[DFT-PBEsol] Ta5PtC4 (P6_3/mmc): unit cell volume (Z = 2) = 243.6 Å³
[PET-OMAD-S (machine-learned potential)] RuCu (P-6m2): unit cell volume = 25.26 Å³, number of atoms in the cell = 2
[DFT-r2SCAN] Rb3TaTe4 (I-43m): unit cell volume (16 atoms) = 698.4 Å³
[DFT-r2SCAN] rubidium bisulfide (I4/m): unit cell volume (24 atoms) = 549.3 Å³
[HSEsol] BaIn2H2 (P-3m1): unit cell volume (5 atoms) = 101.4 Å³
[DFT-PBEsol] V2Pt3 (I4/mmm): unit cell volume = 140.2 Å³, number of atoms in the cell = 10
[DFT-PBE] Hf2SbS5Br (Pc): unit cell volume = 653.2 Å³, number of formula units Z = 2
[optB86b-vdW] IrSn2 (Fm-3m): unit cell volume = 260.6 Å³, number of atoms in the cell = 12
[r2SCAN+D3(BJ)] ZnSb2Te (R3m): unit cell volume (hexagonal axes, Z = 3) = 372.5 Å³
[DFT-r2SCAN] NaTe (P6_3/mmc): unit cell volume (4 atoms) = 128.6 Å³, volume per atom = 32.15 Å³
[DFT-PBE] RuSi2 (P6/mmm): unit cell volume = 40.45 Å³, number of atoms in the cell = 3
[DFT-r2SCAN] Ti3CuAu2 (Pmma): unit cell volume (Z = 4) = 383.5 Å³
[DFT-r2SCAN] CSi11 (P3m1): unit cell volume (Z = 1) = 222.7 Å³, volume per atom = 18.56 Å³
[DFT-PBEsol] Cd2YBiO6 (R3): unit cell volume (hexagonal axes, Z = 3) = 414.1 Å³, volume per atom = 13.80 Å³
[DFT-PBEsol] MgSn2Te3 (P-3m1): unit cell volume (Z = 1) = 176.6 Å³
[DFT-PBE] In5NP3As (Cm): unit cell volume = 491.6 Å³, number of atoms in the cell = 20, volume per atom = 24.58 Å³